According to r2SCAN, VFeNiRu (Pmmm) has an unscreened Drude plasma frequency ħω_p of 4.95 eV, a smallest eigenvalue of the unscreened plasma frequency tensor of 4.68 eV, an energy of the lowest plasmon mode of 10.31 eV, a solar absorptivity of the opaque material of 35 %, a visible light transmittance of a 10 nm film of 8 % and an energy width ΔE of the hyperbolic window of 0.00 eV.
According to r2SCAN, Y2SnN (#194) has an unscreened Drude plasma frequency ħω_p of 3.85 eV, a smallest eigenvalue of the unscreened plasma frequency tensor of 1.75 eV, an energy of the lowest plasmon mode of 8.13 eV, a plasmonic figure of merit −ε′/ε″ at 633 nm of 0.11 and a solar absorptivity of the opaque material of 45 %.
At the r2SCAN level, MgRhAg2 (#123) shows an unscreened Drude plasma frequency ħω_p of 5.32 eV, a smallest eigenvalue of the unscreened plasma frequency tensor of 4.97 eV, a plasmonic figure of merit −ε′/ε″ at 633 nm of 0.19, a solar absorptivity of the opaque material of 40 %, a visible light transmittance of a 10 nm film of 26 % and an energy width ΔE of the hyperbolic window of 0.00 eV.
At the r2SCAN level, MgIrCuSn (#216) shows an unscreened Drude plasma frequency ħω_p of 6.80 eV, an energy of the lowest plasmon mode of 17.41 eV, a solar absorptivity of the opaque material of 36 %, a visible light transmittance of a 10 nm film of 39 % and an average imaginary part of the interband relative permittivity (800–2500 nm) of 19.
At the r2SCAN level, NdCoGe (#129) shows an unscreened Drude plasma frequency ħω_p of 1.88 eV, an energy of the lowest plasmon mode of 14.89 eV, a solar absorptivity of the opaque material of 52 %, a visible light transmittance of a 10 nm film of 34 % and an average imaginary part of the interband relative permittivity (800–2500 nm) of 27.
According to r2SCAN, Pd8Sn2Bi (#12) has an unscreened Drude plasma frequency ħω_p of 5.03 eV, a smallest eigenvalue of the unscreened plasma frequency tensor of 4.59 eV, a plasmonic figure of merit −ε′/ε″ at 633 nm of 0.33, a solar absorptivity of the opaque material of 36 %, a visible light transmittance of a 10 nm film of 30 % and an energy width ΔE of the hyperbolic window of 0.00 eV.
According to r2SCAN, SrAgF6 (#166) has an unscreened Drude plasma frequency ħω_p of 1.86 eV, a smallest eigenvalue of the unscreened plasma frequency tensor of 1.53 eV, an energy of the lowest plasmon mode of 1.23 eV, an energy width of the transparent range above the plasmon of 0.78 eV, a solar absorptivity of the opaque material of 75 % and a visible light transmittance of a 10 nm film of 77 %.
According to r2SCAN, ScNiZnAl (#216) has an unscreened Drude plasma frequency ħω_p of 4.17 eV, an energy of the lowest plasmon mode of 14.98 eV, a plasmonic figure of merit −ε′/ε″ at 633 nm of 0.17, a solar absorptivity of the opaque material of 46 %, a visible light transmittance of a 10 nm film of 35 % and an average imaginary part of the interband relative permittivity (800–2500 nm) of 31.